Simulation summary

Q: What does r²SCAN+rVV10 give for YVSe4 (P-1) (remark: without LO-TO splitting)?
A: The highest optical phonon frequency at Γ is 418 cm-1.